Task: estimate the PBEsol result for Nb2AlN3 (P-6m2).
Answer: cell volume (12 atoms) 118.8 Å³